At the PET-OMAD-S (machine-learned potential) level, HgZn2S2Te (P3m1) shows a lowest Γ-point phonon frequency excluding acoustic modes (imaginary reported as negative) of 31.04 cm-1.